First-principles data

When NbW₂Mo in F4̄3m, No. 216 is calculated with r2SCAN, the states at the Fermi level is 0.45 per eV per atom. When ScMn6P4 in P-6m2 is calculated with r2SCAN, the states at the Fermi level is 0.41 per eV per atom. We ran r2SCAN on MgV₃Ru₄ in P4/mmm, No. 123 and found that its states at the Fermi level is 0.64 per eV per atom. When LaRh4In in F-43m is calculated with r2SCAN, the states at the Fermi level is 1.13 per eV per atom. We ran r2SCAN+rVV10 on Rb2CuFeSe4 in Fddd and found that its states at the Fermi level is 0.23 per eV per atom. When MgZrPt₄Zn₂ in P4/mmm, No. 123 is calculated with r2SCAN, the states at the Fermi level is 0.29 per eV per atom. When HfV₄W in F4̄3m, No. 216 is calculated with r2SCAN, the states at the Fermi level is 1.70 per eV per atom. When La2Fe2Si2B in C2/m is calculated with r2SCAN, the states at the Fermi level is 0.37 per eV per atom. We ran r2SCAN+rVV10 on Ba₄IrAuI₂ in P2/m, No. 10 and found that its states at the Fermi level is 0.69 per eV per atom. When ZrPd₁₂Sn₃ in P4/mmm, No. 123 is calculated with r2SCAN, the states at the Fermi level is 0.24 per eV per atom. We ran r2SCAN on Ca₃Rh₂P₃ in Cmcm, No. 63 and found that its states at the Fermi level is 0.35 per eV per atom. When CeCrGe3 in P63/mmc is calculated with r2SCAN, the states at the Fermi level is 0.34 per eV per atom.